## AgHg2AuO4 (P-1)
PBEsol, harmonic, at constant volume results
harmonic heat capacity at 298 K by PBEsol: 168.0 J/(mol K)

## orthorhombic Cs₂KNaTe₂ (Cmcm, No. 63), element: Cs
PBEsol, harmonic, at constant volume results
harmonic heat capacity at 298 K by PBEsol: 147.6 J/(mol K)

## tetragonal LaPt₂CdIn (I-4m2, No. 119), element: La
PBEsol, harmonic, at constant volume results
harmonic heat capacity at 298 K by PBEsol: 122.0 J/(mol K)

## rhombohedral CdCN₂ (R-3m, No. 166)
PBEsol, harmonic, at constant volume results
harmonic heat capacity at 298 K by PBEsol: 70.0 J/(mol K)

## hexagonal Hf₆Sn₂B (P-62m, No. 189), element: Sn
PBEsol, harmonic, at constant volume results
harmonic heat capacity at 298 K by PBEsol: 210.6 J/(mol K)

## trigonal Li₃DySb₂ (P-3m1, No. 164)
PBEsol, harmonic, at constant volume results
harmonic heat capacity at 298 K by PBEsol: 135.0 J/(mol K)

## cubic Ra₂CdWO₆ (Fm-3m, No. 225)
PBEsol, harmonic, at constant volume results
harmonic heat capacity at 298 K by PBEsol: 208 J/(mol K)

## cubic TaOsSb (F-43m, No. 216), element: Sb
PBEsol, harmonic, at constant volume results
harmonic heat capacity at 298 K by PBEsol: 71.1 J/(mol K)